Computed values

Y2Cu5Zn12 (R-3m) by DFT-r2SCAN → Y 4d PDOS per atom integrated over occupied states 2.8, DOS-weighted average of E − E_F over occupied Y 4d states -2.14 eV, Cu 3d PDOS per atom integrated over occupied states 9.8, DOS-weighted average of E − E_F over occupied Cu 3d states -3.26 eV, Zn 3d PDOS per atom integrated over occupied states 10, DOS-weighted average of E − E_F over occupied Zn 3d states -7.63 eV
ScZrZn (Cmcm) by DFT-r2SCAN → Sc 3d PDOS per atom integrated over occupied states 1.9, DOS-weighted average of E − E_F over occupied Sc 3d states -1.38 eV, Zr 4d PDOS per atom integrated over occupied states 3.3, DOS-weighted average of E − E_F over occupied Zr 4d states -1.34 eV, Zn 3d PDOS per atom integrated over occupied states 9.9, DOS-weighted average of E − E_F over occupied Zn 3d states -7.24 eV
BaPd4BiP2 (P4/mmm) by DFT-r2SCAN → Bi 6p PDOS per atom integrated over occupied states 3.1, DOS-weighted average of E − E_F over occupied Bi 6p states -3.65 eV, P 3p PDOS per atom integrated over occupied states 3.9, DOS-weighted average of E − E_F over occupied P 3p states -3.67 eV
K2Th(BO3)2 (R-3m) by DFT-r2SCAN → B 2p PDOS per atom integrated over occupied states 1.0, DOS-weighted average of E − E_VBM over occupied B 2p states -4.17 eV, O 2p PDOS per atom integrated over occupied states 4.9, DOS-weighted average of E − E_VBM over occupied O 2p states -2.55 eV
TlScSe4 (P4/nbm) by r²SCAN+rVV10 → Tl 6s PDOS per atom integrated over occupied states 1.9, DOS-weighted average of E − E_VBM over occupied Tl 6s states -5.33 eV, Tl 6p PDOS per atom integrated over occupied states 0.9, Sc 3d PDOS per atom integrated over occupied states 1.7, DOS-weighted average of E − E_VBM over occupied Sc 3d states -3.08 eV, Se 4p PDOS per atom integrated over occupied states 4.4
NbCrMnGa (F-43m) by DFT-r2SCAN → Nb 4d PDOS per atom integrated over occupied states 4.4, DOS-weighted average of E − E_F over occupied Nb 4d states -2.53 eV, Cr 3d PDOS per atom integrated over occupied states 5.1, DOS-weighted average of E − E_F over occupied Cr 3d states -2.20 eV, Mn 3d PDOS per atom integrated over occupied states 5.9, DOS-weighted average of E − E_F over occupied Mn 3d states -1.69 eV
K3Os(SO2)(CN)4·H2O (P-1) by r²SCAN+rVV10 → O 2p PDOS per atom integrated over occupied states 4.9, DOS-weighted average of E − E_VBM over occupied O 2p states -3.86 eV, N 2p PDOS per atom integrated over occupied states 3.7, DOS-weighted average of E − E_VBM over occupied N 2p states -3.24 eV, H 1s PDOS per atom integrated over occupied states 0.4, DOS-weighted average of E − E_VBM over occupied H 1s states -7.64 eV
Ba2CePaS6 (P2_1/c) by r²SCAN+rVV10 → Ba 5p PDOS per atom integrated over occupied states 6.0, DOS-weighted average of E − E_VBM over occupied Ba 5p states -13.65 eV, Ce 5d PDOS per atom integrated over occupied states 1.8, Ce 4f PDOS per atom integrated over occupied states 1.2, DOS-weighted average of E − E_VBM over occupied Ce 4f states -0.32 eV, Pa 6d PDOS per atom integrated over occupied states 2.8
K3BiPu3Se8 (R-3m) by r²SCAN+rVV10 → Pu 5f PDOS per atom integrated over occupied states 5.2, DOS-weighted average of E − E_F over occupied Pu 5f states -1.03 eV, Se 4p PDOS per atom integrated over occupied states 4.6, DOS-weighted average of E − E_F over occupied Se 4p states -2.28 eV
NH4SbF6 (C2/c) by r²SCAN+rVV10 → N 2p PDOS per atom integrated over occupied states 4.2, DOS-weighted average of E − E_VBM over occupied N 2p states -4.67 eV, H 1s PDOS per atom integrated over occupied states 0.4, DOS-weighted average of E − E_VBM over occupied H 1s states -4.74 eV, Sb 5s PDOS per atom integrated over occupied states 0.6, DOS-weighted average of E − E_VBM over occupied Sb 5s states -6.47 eV
Hf2CuGa2 (C2/m) by DFT-r2SCAN → Ga 4p PDOS per atom integrated over occupied states 2.6, DOS-weighted average of E − E_F over occupied Ga 4p states -2.90 eV
SrHfGeO5 (C2/c) by DFT-r2SCAN → Hf 5d PDOS per atom integrated over occupied states 1.7, DOS-weighted average of E − E_VBM over occupied Hf 5d states -2.81 eV, Ge 4s PDOS per atom integrated over occupied states 0.5, DOS-weighted average of E − E_VBM over occupied Ge 4s states -6.81 eV, Ge 4p PDOS per atom integrated over occupied states 1.0, DOS-weighted average of E − E_VBM over occupied Ge 4p states -3.93 eV